Simulation summary

r²SCAN+rVV10 with HSE06 band edges gives Cr on Mg's site in Mg3HgSe4 in P-43m (in the growth that favours it most) a formation energy with Fermi level at valence band top (charge +3) of 0.23 eV, a formation energy with Fermi level at valence band top (charge +2) of -0.21 eV, a formation energy with Fermi level at valence band top (charge +1) of 0.17 eV, a formation energy with Fermi level at valence band top (charge 0) of 1.30 eV and a formation energy with Fermi level at valence band top (charge -1) of 3.72 eV. r²SCAN+rVV10 with HSE06 band edges gives an yttrium-site vacancy in YMgAlSe4 in Imma (in the growth that favours it most) a formation energy with Fermi level at valence band top (charge +3) of 1.76 eV, a formation energy with Fermi level at valence band top (charge +1) of 1.97 eV, a formation energy with Fermi level at valence band top (charge -1) of 3.25 eV, a formation energy with Fermi level at valence band top (charge -2) of 4.30 eV and a formation energy with Fermi level at valence band top (charge -3) of 5.80 eV. r²SCAN with HSE06 band edges gives selenium on the sulfur site in ordered AgAlSe1.5S0.5 in C2 (in the growth that favours it most) a formation energy with Fermi level at valence band top (charge +2) of 0.61 eV, a formation energy with Fermi level at valence band top (charge +1) of 0.15 eV and a formation energy with Fermi level at valence band top (charge 0) of -0.03 eV. r²SCAN with HSE06 band edges gives nitrogen replacing oxygen in As2O5 in P212121 (site 4a at 0.21 0.22 0.25, in equilibrium with the phases into which the crystal would decompose) a formation energy with Fermi level at valence band top (charge +1) of 3.99 eV, a formation energy with Fermi level at valence band top (charge 0) of 4.21 eV and a formation energy with Fermi level at valence band top (charge -1) of 6.62 eV. r²SCAN with HSE06 band edges predicts that silicon replacing aluminum in kyanite-type Al2GeO5 (site 2i at 0.04 0.32 0.3, in the growth that favours it most) has a formation energy with Fermi level at valence band top (charge +1) of -2.37 eV and a formation energy with Fermi level at valence band top (charge -1) of 8.46 eV. r²SCAN with HSE06 band edges gives interstitial H in Zn2As2O7 in C2/c (in the growth that favours it most) a formation energy with Fermi level at valence band top (charge +1) of -1.87 eV and a formation energy with Fermi level at valence band top (charge -1) of 5.09 eV. r²SCAN with HSE06 band edges gives titanium on the zinc site in ilmenite-type ZnTiO3 (in the growth that favours it most) (remark: further charges may be stable) a formation energy with Fermi level at valence band top (charge +2) of -6.19 eV and a formation energy with Fermi level at valence band top (charge 0) of 1.30 eV. r²SCAN with HSE06 band edges predicts that lithium replacing silver in Ag4P2S7 in C2/c (site 8f at 0.24 0.21 0.66, in the growth that favours it most) has a formation energy with Fermi level at valence band top (charge 0) of 0.07 eV, a formation energy with Fermi level at valence band top (charge -1) of 2.56 eV and a formation energy with Fermi level at valence band top (charge -2) of 4.45 eV. r²SCAN with HSE06 band edges gives hydrogen at an interstitial site in scheelite-type CaMoO4 in I41/a (in the growth that favours it most) a formation energy with Fermi level at valence band top (charge +1) of -1.88 eV, a formation energy with Fermi level at valence band top (charge 0) of 1.87 eV and a formation energy with Fermi level at valence band top (charge -1) of 6.54 eV. r²SCAN+rVV10 with HSE06 band edges predicts that interstitial Cl in Cs2LiScCl6 in R-3m (in the growth that favours it most) has a formation energy with Fermi level at valence band top (charge +1) of 0.63 eV, a formation energy with Fermi level at valence band top (charge 0) of 2.78 eV and a formation energy with Fermi level at valence band top (charge -1) of 4.72 eV. r²SCAN with HSE06 band edges gives hydrogen at an interstitial site in LaV2O6(IO3) in Pbcm (in equilibrium with the phases into which the crystal would decompose) (remark: further charges may be stable) a formation energy with Fermi level at valence band top (charge +1) of -1.30 eV and a formation energy with Fermi level at valence band top (charge 0) of 1.20 eV. r²SCAN with HSE06 band edges predicts that a carbon-site vacancy in SiC in P63mc (site 2a at 0 0 0.17, in the growth that favours it most) (remark: further charges may be stable) has a formation energy with Fermi level at valence band top (charge +2) of 0.77 eV, a formation energy with Fermi level at valence band top (charge +1) of 2.31 eV, a formation energy with Fermi level at valence band top (charge 0) of 4.11 eV and a formation energy with Fermi level at valence band top (charge -1) of 6.93 eV.